- c-Si: SevenNet-l3i5 (machine-learned potential) unit cell volume (8 atoms) 163.4 Å³
- In₄AlP₄As (Imm2, No. 44): r2SCAN meta-GGA unit cell volume 502.1 Å³, number of formula units Z 2